DFT results

| Crystal | Space group | System | Theory | Remark | Result |
|---|---|---|---|---|---|
| kyawthuite (bismuth antimonate) | - | Sb_Bi, Δμ at the growth limit of lowest defect ΔHf | r²SCAN with HSE06 band edges | - | formation energy ΔEf with the Fermi level at the center of the bandgap -0.04 eV |
| crystalline Zr3Nb on amorphous Al2O3 | - | - | r²SCAN with HSE06 band edges | a learned potential made the glass; doubtful | Schottky barrier height for holes 4.821 eV |
| Bi₄Mg₅Ca | P3̄m1 | - | r²SCAN+rVV10 | - | nearest-neighbour bond length d(Mg–Bi) 2.90 Å; nearest-neighbour bond length d(Ca–Bi) 3.28 Å |
| SnZn₂GeP₄ | I4̄ | - | DFT-r2SCAN | - | E_hull 7 meV/atom; energy of cohesion 3.23 eV/atom; ρ 4.36 g/cc; energy of formation including the spin-orbit interaction -0.274 eV/atom |
| CsNpSnSe3 | P21/m | - | r²SCAN+rVV10 | - | volume 35.6 Å3/atom |
| Zn₄Pd₁₃La₆ | Im3̄m | - | DFT-r2SCAN | - | reflectivity at 450 nm 43 %; reflectivity at 550 nm 47 %; reflectivity at 633 nm 53 %; reflectivity at 650 nm 54 % |
| CrFeMgO₄ | P4₁22 | - | r²SCAN+U shifted to the HSE06 gap | - | refractive index for 589 nm light polarised normal to the c axis 2.17; RI at 589 nm (along c) 2.16 |
| Ag₄Pd₃ | Immm | - | DFT-r2SCAN | - | stiffness matrix element C11 198 GPa; stiffness matrix element C12 126 GPa; stiffness matrix element C13 76.8 GPa; stiffness matrix element C22 164 GPa; stiffness matrix element C23 120 GPa; stiffness matrix element C33 209 GPa |
| CsBe₄B₃O₉ | Pnma | at T = 600 K | DFT-r2SCAN | - | a-axis lattice thermal conductivity of a single 100 nm grain 2.6 W/(m·K); intragrain lattice thermal conductivity along b for a grain size of 100 nm 2.4 W/(m·K); c-axis lattice thermal conductivity of a single 100 nm grain 1.9 W/(m·K) |
| langbeinite-type Mo₃Ni₂Cs₂O₁₂ | - | - | r²SCAN+U | - | magnetic moment 0.00 μ_B/atom |
| Ti₃Ba₂Se₈ | C2/m | - | r²SCAN+rVV10 | - | electron effective mass along the b axis 0.52 mₑ; effective electron mass at 16° to the a direction 5.9 mₑ; electron m* at 16° relative to the a–b plane normal 12 mₑ |
| CrInMgO₄ | P4₁22 | at T = 300 K | r²SCAN+U | - | lattice thermal conductivity 25 W/(m·K); lattice thermal conductivity κl in the absence of isotopic disorder 25 W/(m·K); lattice contribution to the thermal conductivity with 100 nm grains 11 W/(m·K); phononic thermal diffusivity 9.1 mm²/s; heat capacity at constant volume (Cv) 2.72 MJ/(m³ K); heat-capacity-weighted relative anharmonic linewidth (% of phonon frequency) 0.79 |
| PdMnO₄ | C2/m | - | r²SCAN+U+rVV10 | - | stiffness matrix element C46 -46.3 GPa |
| MoSb4O12 | I4/mmm | - | r²SCAN+U | - | size of the spin moment per molybdenum atom with spin-orbit interaction included 1.33 μB |
| LuSi on Si(001), with segregated Se | - | - | r²SCAN with HSE06 band edges | this method failed its lab check | Schottky barrier height for electrons 0.24 eV; Schottky barrier height for holes 0.88 eV |
| ZrAs₂Se₅ | Pnma | - | r²SCAN+rVV10 | - | ρ 5.49 g/cc; energy relative to the most stable decomposition products 14 meV/atom; energy of cohesion 3.87 eV/atom |
| NiCo₂Si₂ | Pmma | - | r²SCAN+SOC | - | orbital moment μL of Ni for b-axis magnetisation 0.003 μB; μ_orb of Ni (spins ∥ a) -0.002 μB |
| LaMoN3 | R3c | - | DFT-r2SCAN | signs depend on the cell's orientation | clamped-ion electro-optic coefficient r33 -4.71 pm/V; clamped-ion electro-optic coefficient r51 -1.61 pm/V; clamped-ion electro-optic coefficient r13 -1.12 pm/V; clamped-ion electro-optic coefficient r22 0.02 pm/V |
| Co2PdGa3 | P4/mmm | - | DFT-r2SCAN | - | magnetisation μ0M 0.25 T; spin polarization P at the Fermi energy 4 % |
| GdP₅ | P2₁/m | at T = 600 K | DFT-r2SCAN | - | ω at 50% κph accumulation (100 nm grains) 65 1/cm; ω at 90% κph accumulation (100 nm grains) 162 1/cm |
| In₄AuSr | Cmcm | - | DFT-r2SCAN | - | interband imaginary permittivity ε″ at 0.5 eV 100; interband imaginary permittivity ε″ at 0.75 eV 68; interband imaginary permittivity ε″ at 1 eV 53; interband imaginary permittivity ε″ at 1.25 eV 44; interband imaginary permittivity ε″ at 1.5 eV 37; interband imaginary permittivity ε″ at 2 eV 21 |
| Fe2Co3Ni2 | C2/m | (100) surface, 3.8 Å film | DFT-r2SCAN | - | magnetic moment 1.89 μ_B/atom |
| Al₁₁O₁₅N | P1 | Al_N | DFT-HSE06 | - | (0/+1) charge transition level above the VBM 4.94 eV; (0/+1) charge transition level below the CBM 1.01 eV; (−1/0) charge transition level above the VBM 5.68 eV; (−1/0) charge transition level below the CBM 0.27 eV; (−2/−1) charge transition level above the VBM 5.77 eV; (−2/−1) charge transition level below the CBM 0.18 eV |
| KRb₂Cl₃ | Immm | - | r²SCAN+rVV10 | - | E_hull 8 meV/atom; energy of cohesion 3.36 eV/atom; ρ 2.61 g/cc |